DFT results

| formula | symmetry | method | result |
|---|---|---|---|
| Co6 Si1 V1 | P4/mmm | r²SCAN | Drude plasma frequency 3.80 eV; √⟨v_F²⟩ 2.51 ×10⁵ m/s; ρ·λ 9.37 ×10⁻¹⁶ Ω m²; min. plasma freq. 3.49 eV; maximum plasma frequency 4.37 eV; resistivity–mean free path product along the best axis 6.67 ×10⁻¹⁶ Ω m² |
| Bi2 Ca1 Tl1 | P4/mmm | r²SCAN | formation energy per atom -0.44 eV atom⁻¹ |